Q: What does r²SCAN + SOC give for holes in Ti7Sn3O20 (Cmmm)?
A: The maximum PF/τ at 300 K is 4.7 ×10¹⁰ W/(m K² s), the maximum PF/τ at 600 K is 13 ×10¹⁰ W/(m K² s) and the maximum PF/τ at 900 K is 22 ×10¹⁰ W/(m K² s).

Q: What does HSE06 + SOC give for free holes in K<sub>2</sub>ZnSi<sub>2</sub>O<sub>6</sub> (No. 20) (remark: The holes are so heavy that they may hop rather than move in bands, which the calculation assumes)?
A: The maximum PF/τ at 300 K is 9.8 ×10¹⁰ W/(m K² s), the maximum PF/τ at 600 K is 11 ×10¹⁰ W/(m K² s) and the maximum PF/τ at 900 K is 12 ×10¹⁰ W/(m K² s).

Task: estimate the r²SCAN + SOC result for n-type carriers in VFe<sub>4</sub>AlSi<sub>2</sub> (No. 166) (remark: The undoped crystal's own electrons and holes change the coefficient by 10 μV/K or more up to 10¹⁹ per cm³ at 600 K and up to 10²⁰ at 900 K, and the second set's often at heavier doping and lower temperature too. Those values, of which some even have their sign reversed, hang on the gap, and on giving electrons and holes the same relaxation time).
Answer: maximum PF/τ at 300 K 39 ×10¹⁰ W/(m K² s), maximum PF/τ at 600 K 47 ×10¹⁰ W/(m K² s) and maximum PF/τ at 900 K 45 ×10¹⁰ W/(m K² s)

Task: estimate the r²SCAN + SOC result for n-type carriers in RbGeBr<sub>3</sub> (No. 33).
Answer: maximum PF/τ at 300 K 17 ×10¹⁰ W/(m K² s), maximum PF/τ at 600 K 49 ×10¹⁰ W/(m K² s) and maximum PF/τ at 900 K 80 ×10¹⁰ W/(m K² s)